First-principles data

Ru2PtNi in P-6m2 | PET-OMAD-S (machine-learned potential) | single-crystal elastic constant C44 93.61 GPa | isotropic Poisson ratio (VRH) 0.330 | longitudinal sound speed in the polycrystalline material 5.463 km s⁻¹ | S-wave velocity of the polycrystalline material 2.752 km s⁻¹ | Debye temperature ΘD from the average sound velocity 389.4 K